Simulation summary

Formula  Space group  System  Functional  Remark  Result
Ag2Ca  Cmcm, no. 63  -  r²SCAN  -  E_hull 27 meV atom⁻¹; cohesive energy Ec 2.86 eV/atom; density of states at the Fermi level 0.42 per eV per atom; bare Sommerfeld coefficient 2.97 mJ/(mol K²); D_calc 6.22 g/cm³
RuWTa2  F-43m, no. 216  -  PET-OMAD-S (machine-learned potential)  -  lowest q = 0 optical phonon frequency ν_opt (minus sign if imaginary) 146.4 1/cm; mean linear thermal expansivity at room temperature 6.492 ppm/°C; average Grüneisen parameter at room temperature 1.937; constant-pressure heat capacity at room temperature 96.44 J/(mol K); entropy S at T = 298.15 K 138.76 J/(mol K)
AlCuCaSr  R3m, no. 160  -  r2SCAN+rVV10  -  E_hull 80 meV atom⁻¹; cohesive energy Ec 3.14 eV/atom; density of states at the Fermi level 0.74 per eV per atom; bare Sommerfeld coefficient 6.96 mJ/(mol K²); D_calc 2.91 g/cm³
Ti2GeSi  P21/m, no. 11  -  r2SCAN+DMFT at 600 K with a fixed double counting  -  magnetic-ion character at the poorer band edge in DMFT, set to 0 if gapless or if a wide band determines the gap 0.00 %; electronic heat capacity coefficient by DMFT 2.20 mJ/(mol K²)
Bi2CoHf6  P-62m, no. 189  -  r²SCAN  -  constant-volume heat capacity at 50 K 102.6 J/(mol K); constant-volume heat capacity at 100 K 176.4 J/(mol K); constant-volume heat capacity at 200 K 210.6 J/(mol K); constant-volume heat capacity at 298 K 217.8 J/(mol K); constant-volume heat capacity at 600 K 223.2 J/(mol K); constant-volume heat capacity at 1000 K 224.1 J/(mol K)
In2Cu2PdNiHf2  P-4m2, no. 115  -  r²SCAN  -  E_hull 18 meV atom⁻¹; cohesive energy Ec 4.67 eV/atom; density of states at the Fermi level 0.36 per eV per atom; bare Sommerfeld coefficient 6.80 mJ/(mol K²); D_calc 11.28 g/cm³; E_form (SOC) -0.410 eV/atom
Zr3Ba4O10  I4/mmm, no. 139  -  r²SCAN  -  constant-volume heat capacity at 50 K 90 J/(mol K); constant-volume heat capacity at 100 K 196 J/(mol K); constant-volume heat capacity at 200 K 309 J/(mol K); constant-volume heat capacity at 298 K 359 J/(mol K); constant-volume heat capacity at 600 K 405 J/(mol K); constant-volume heat capacity at 1000 K 416 J/(mol K)
V2WS5Te  Cm, no. 8  in the WMo2S5Te lattice  PBEsol+DMFT  -  linear specific heat coefficient γ 35.685 mJ/(mol K²)
RhZr  Pm-3m, no. 221  -  r²SCAN  -  E_hull 77 meV atom⁻¹; cohesive energy Ec 6.36 eV/atom; density of states at the Fermi level 0.93 per eV per atom; bare Sommerfeld coefficient 4.38 mJ/(mol K²); D_calc 9.13 g/cm³
CaMn4Ga8  I4/mmm  -  r²SCAN  -  E_hull 52 meV atom⁻¹; cohesive energy Ec 3.16 eV/atom; density of states at the Fermi level 0.42 per eV per atom; bare Sommerfeld coefficient 12.7 mJ/(mol K²); D_calc 6.44 g/cm³
Sn3ZnIr4Y2  P-4m2, no. 115  -  r²SCAN  -  E_hull 106 meV atom⁻¹; cohesive energy Ec 5.36 eV/atom; density of states at the Fermi level 0.54 per eV per atom; bare Sommerfeld coefficient 12.8 mJ/(mol K²); D_calc 11.25 g/cm³; E_form (SOC) -0.540 eV/atom
VTi3CN3  R3m, no. 160  -  PBEsol+DMFT  -  linear specific heat coefficient γ 9.696 mJ/(mol K²)
Be2GeO4  Pnnm, no. 58  -  r2SCAN, quasi-harmonic to first order, at constant pressure, with the electrons' part, if any  -  heat capacity at constant pressure at room temperature (r2SCAN) 106.4 J/(mol K)
AgAuCa2  P4/mmm, no. 123  -  PET-OMAD-S (machine-learned potential)  -  lowest q = 0 optical phonon frequency ν_opt (minus sign if imaginary) 33.49 1/cm; mean linear thermal expansivity at room temperature 20.72 ppm/°C; average Grüneisen parameter at room temperature 1.744; constant-pressure heat capacity at room temperature 100.00 J/(mol K); entropy S at T = 298.15 K 180.96 J/(mol K)
Pt3Ni  P4/mmm, no. 123  -  PBEsol+DMFT  not the ground state  linear specific heat coefficient γ 21.092 mJ/(mol K²)
La2GeSb  Cmcm  -  r2SCAN+rVV10  -  E_hull 73 meV atom⁻¹; cohesive energy Ec 5.00 eV/atom; density of states at the Fermi level 0.50 per eV per atom; bare Sommerfeld coefficient 4.68 mJ/(mol K²); D_calc 6.29 g/cm³; E_form (SOC) -1.171 eV/atom
NiGe3P4  I-42m  -  r²SCAN  -  50 K vibrational entropy 13.6 J/(mol K); 100 K vibrational entropy 52.8 J/(mol K); 200 K vibrational entropy 134.4 J/(mol K); 298 K vibrational entropy 198.4 J/(mol K); 600 K vibrational entropy 327.2 J/(mol K); 1000 K vibrational entropy 427.2 J/(mol K)
NbTa2Se6  C2/m, no. 12  -  r2SCAN+rVV10  -  E_hull 23 meV atom⁻¹; cohesive energy Ec 5.35 eV/atom; density of states at the Fermi level 0.41 per eV per atom; bare Sommerfeld coefficient 8.73 mJ/(mol K²); D_calc 7.56 g/cm³; E_form (SOC) -0.938 eV/atom
Ag3SO4F  P-43m, no. 215  -  r²SCAN  -  constant-volume heat capacity at 50 K 74.7 J/(mol K); constant-volume heat capacity at 100 K 117.0 J/(mol K); constant-volume heat capacity at 200 K 153.9 J/(mol K); constant-volume heat capacity at 298 K 174.6 J/(mol K); constant-volume heat capacity at 600 K 205.2 J/(mol K); constant-volume heat capacity at 1000 K 216.0 J/(mol K)
Zn2CuNiSe4  I-42m, no. 121  -  PBEsol+DMFT  -  linear specific heat coefficient γ 18.440 mJ/(mol K²)
In2Sc2N  R-3m, no. 166  -  r²SCAN  -  E_hull 105 meV atom⁻¹; cohesive energy Ec 4.58 eV/atom; density of states at the Fermi level 0.57 per eV per atom; bare Sommerfeld coefficient 6.70 mJ/(mol K²); D_calc 5.83 g/cm³
ZrBa2GeO6  Fm-3m, no. 225  -  PBEsol  -  mean linear thermal expansivity at room temperature 8.506 ppm/°C; average Grüneisen parameter at room temperature 1.698; constant-pressure heat capacity at room temperature 205.8 J/(mol K); entropy S at T = 298.15 K 215.4 J/(mol K)
PdY3  Pnma, no. 62  -  r²SCAN  -  constant-volume heat capacity at 50 K 48.8 J/(mol K); constant-volume heat capacity at 100 K 80.8 J/(mol K); constant-volume heat capacity at 200 K 94.4 J/(mol K); constant-volume heat capacity at 298 K 97.2 J/(mol K); constant-volume heat capacity at 600 K 99.2 J/(mol K); constant-volume heat capacity at 1000 K 99.6 J/(mol K)
Au4NiY  F-43m, no. 216  -  PBEsol+DMFT  -  linear specific heat coefficient γ 20.520 mJ/(mol K²)